tetragonal zinc sulfide (ZnS) in P4_2/mnm | PET-OMat-S (machine-learned potential) | volume of the conventional unit cell: 170.0 Å³ | number of atoms in the cell: 8
orthorhombic Tb3PSe2 in Immm | DFT-r2SCAN | unit cell volume: 284.6 Å³ | number of atoms in the cell: 12
AgPbF6 in P-1 | SevenNet-l3i5 (machine-learned potential) | cell volume V (8 atoms): 150.6 Å³
Be2Mg5ZnS8 in C2 | DFT-r2SCAN | conventional cell volume (32 atoms): 637.5 Å³
orthorhombic Pb2ZrO6 in Pbcn | DFT-HSE06 | unit cell volume: 473.0 Å³ | number of atoms in the cell: 36
stannite-type Cu2ZnGeTe4 | DFT-PBE | cell volume V: 450.1 Å³ | number of atoms in the cell: 16
tetragonal LiCd2GaSe4 in I-4 | DFT-r2SCAN | cell volume V (16 atoms): 413.0 Å³
PtTe in R-3m | r2SCAN+rVV10 | volume of the unit cell (hexagonal axes, Z = 6): 276.7 Å³
triclinic Sn3NbTe5 in P-1 | r2SCAN+rVV10 | volume of the conventional unit cell: 1362 Å³ | number of formula units Z: 5
Ni2Cr2Se5 in I4/mmm | r2SCAN+rVV10 | unit cell volume: 339.8 Å³ | number of atoms in the cell: 18
cubic Ca3GeO5 in P-43m | DFT-PBEsol | cell volume (Z = 1): 128.0 Å³
tetragonal NaLaCo4P4 in P4/mmm | DFT-r2SCAN | unit cell volume (10 atoms): 146.5 Å³
tetragonal Sn2SeS in I4_1/amd | PET-OMat-S (machine-learned potential) | volume of the unit cell: 422.3 Å³ | number of formula units Z: 4
monoclinic Sn2Ge2SSe7 in Cm | vdW-DF-cx | cell volume (24 atoms): 578.5 Å³ | volume per atom: 24.11 Å³
cubic cobalt pernitride (CoN2) in Pa-3 | DFT-r2SCAN | conventional cell volume (Z = 4): 92.64 Å³ | volume per atom: 7.720 Å³
orthorhombic NaSn2I4Br in Cmcm | DFT-r2SCAN | unit cell volume: 1381 Å³ | number of atoms in the cell: 32